formula & symmetry & case & theory & remark & result \\
\hline
tungsten(IV) sulfide & P-6m2 & H at an interstitial site & r2SCAN+rVV10 with HSE06 band edges & - & 0–0 transition energy for hole capture starting from charge state 0 1.08 eV; lattice reorganization energy λ (h⁺ capture, initial q = 0) 0.67 eV; mean phonon energy of the q → q + 1 hole-capture transition with q = 0 55 meV; lower bound to the Huang-Rhys S factor for hole capture at a centre in charge state 0 12.2; classical hole capture barrier from the configuration coordinate diagram (initial charge 0) 0.06 eV \\
BeCdSn2As4 & I-4 & Cd vacancy defect & r2SCAN+rVV10 with HSE06 band edges & further charges may be stable & E_ZPL (electron capture, initial charge 0) 0.54 eV; reorganisation energy λ for electron capture by a centre of charge 0 1.04 eV \\
CaAgScS3 & P21/m & Fe substituting for Sc & r2SCAN with HSE06 band edges & - & E_ZPL (electron capture, initial charge 0) 1.01 eV; reorganisation energy λ for electron capture by a centre of charge 0 0.41 eV; mean phonon energy E_ph for capture of an electron by the 0 charge state 29 meV; HR factor S, lower limit (e⁻ capture, charge state 0) 14.1; classical barrier for nonradiative electron capture in the 0 charge state 0.22 eV; emission peak energy for radiative electron capture in charge state 0 0.60 eV \\
K3NbSe4 & Pnma & Ti substituting for Nb & r2SCAN+rVV10 with HSE06 band edges & further charges may be stable & E_ZPL (electron capture, initial charge 0) 1.69 eV; reorganisation energy λ for electron capture by a centre of charge 0 0.57 eV; mean phonon energy E_ph for capture of an electron by the 0 charge state 21 meV; HR factor S, lower limit (e⁻ capture, charge state 0) 27.1; classical barrier for nonradiative electron capture in the 0 charge state 0.55 eV; emission peak energy for radiative electron capture in charge state 0 1.12 eV \\
ordered In0.5Al0.5N & Pmc21 & N antisite on the Al site & r2SCAN with HSE06 band edges & - & 0–0 transition energy for hole capture starting from charge state 0 1.48 eV; lattice reorganization energy λ (h⁺ capture, initial q = 0) 0.39 eV; mean phonon energy of the q → q + 1 hole-capture transition with q = 0 81 meV; lower bound to the Huang-Rhys S factor for hole capture at a centre in charge state 0 4.8; classical hole capture barrier from the configuration coordinate diagram (initial charge 0) 0.77 eV; luminescence peak if a centre of charge 0 captures a hole radiatively 1.09 eV \\
Zn2WO4 & C2/c & Cl substituting for O, 8f lattice site located at 0.15, 0.29, 0.68 & r2SCAN with HSE06 band edges & further charges may be stable & E_ZPL (electron capture, initial charge 0) 0.97 eV; classical barrier for nonradiative electron capture in the 0 charge state 0.00 eV \\
alpha-strontium carbodiimide & - & Sr vacancy defect & r2SCAN with HSE06 band edges & further charges may be stable & E_ZPL (electron capture, initial charge -1) 2.93 eV; reorganisation energy λ for electron capture by a centre of charge -1 0.86 eV; mean phonon energy E_ph for capture of an electron by the -1 charge state 52 meV; HR factor S, lower limit (e⁻ capture, charge state -1) 16.7; classical barrier for nonradiative electron capture in the -1 charge state 1.24 eV; emission peak energy for radiative electron capture in charge state -1 2.07 eV \\
ordered Ge0.5Si0.5O2 & P3121 & O vacancy defect, 6c position, (x, y, z) = (0.11, 0.7, 0.28) & r2SCAN with HSE06 band edges & further charges may be stable & E_ZPL (electron capture, initial charge +2) 3.90 eV; reorganisation energy λ for electron capture by a centre of charge +2 2.61 eV; mean phonon energy E_ph for capture of an electron by the +2 charge state 29 meV; HR factor S, lower limit (e⁻ capture, charge state +2) 88.8; classical barrier for nonradiative electron capture in the +2 charge state 0.16 eV; emission peak energy for radiative electron capture in charge state +2 1.30 eV \\